First-principles data

When monoclinic NiSc5 in C2/m is calculated with LDA, the unit cell volume (12 atoms) is 234.6 Å³ and the volume per atom is 19.55 Å³.
We ran HSE06 on hexagonal CsLuS2 in P6_3/mmc and found that its unit cell volume is 223.7 Å³, its number of formula units Z is 2 and its volume per atom is 27.96 Å³.
We ran PET-OMAD-S+D3(BJ) (machine-learned potential) on trigonal Ba2NbSbTe6 in P-3m1 and found that its volume of the unit cell is 312.9 Å³ and its number of formula units Z is 1.
We ran EAM (force field) on CoNi2 in P-3m1 and found that its cell volume V (3 atoms) is 33.28 Å³.
We ran rev-vdW-DF2 on SnTiBr6 in C2/m and found that its unit cell volume is 491.6 Å³ and its number of atoms in the cell is 16.
We ran r2SCAN on trigonal In3Rh2 in P-3m1 and found that its unit-cell volume is 95.82 Å³, its number of formula units Z is 1 and its volume per atom is 19.16 Å³.
When CrB-type ScSi is calculated with HSE06, the cell volume is 143.8 Å³ and the number of atoms in the cell is 8.
When tetragonal Cu3Ga in I4/mmm is calculated with r2SCAN, the unit cell volume (8 atoms) is 97.12 Å³.
When monoclinic Mo3O12Pr2 in C2/c is calculated with r2SCAN, the unit-cell volume (68 atoms) is 1009 Å³.
We ran r2SCAN+D3(BJ)-ATM on tetragonal In2OSc4 in I4/mmm and found that its cell volume is 283.0 Å³ and its number of atoms in the cell is 14.
When Mg6Sb3As in R-3m is calculated with r2SCAN, the cell volume (hexagonal axes) is 822.5 Å³ and the number of atoms in the cell is 30.
We ran r2SCAN on orthorhombic Cu2O5PtRu in Cmmm and found that its cell volume (36 atoms) is 414.4 Å³ and its volume per atom is 11.51 Å³.
We ran PBEsol on hexagonal Al3Ga2RuSc3 in P-62m and found that its cell volume V is 155.5 Å³ and its number of formula units Z is 1.
When hexagonal B2GdKPt6 in P6/mmm is calculated with r2SCAN, the unit-cell volume is 198.6 Å³ and the number of formula units Z is 1.
When cubic NbW3 in Fm-3m is calculated with PET-OMAD-S (machine-learned potential), the volume of the unit cell is 257.5 Å³ and the number of formula units Z is 4.
We ran PBEsol on tetragonal O6Sr2TaTi in P4/mmm and found that its unit cell volume is 124.9 Å³ and its number of formula units Z is 1.
When tetragonal Ba3In2O5Te in P4/mmm is calculated with r2SCAN, the cell volume (Z = 1) is 217.7 Å³ and the volume per atom is 19.79 Å³.
When tetragonal BiCd2Cs2Sb in P4mm is calculated with r2SCAN, the cell volume V (Z = 1) is 229.2 Å³.
When zircon-type LuO4V in I4_1/amd is calculated with MACE-MPA-0 (machine-learned potential), the unit-cell volume (24 atoms) is 317.5 Å³ and the volume per atom is 13.23 Å³.
We ran SevenNet-l3i5+D3(BJ) (machine-learned potential) on monoclinic HgS6Se2Zn7 in Cm and found that its cell volume V (32 atoms) is 674.2 Å³.
We ran LDA on cubic NiO in Fm-3m (remark: not the ground state; doubtful) and found that its cell volume V (Z = 4) is 66.39 Å³.
We ran r2SCAN on monoclinic TaV5 in P2/m and found that its unit cell volume (Z = 1) is 84.77 Å³.
When tetragonal Ba2HfKO7Ta in P4/mmm is calculated with r2SCAN, the volume of the conventional unit cell is 367.4 Å³ and the number of formula units Z is 2.
We ran rVV10 on monoclinic C4O2Se4 in P2_1/c and found that its volume of the conventional unit cell is 376.6 Å³ and its number of formula units Z is 2.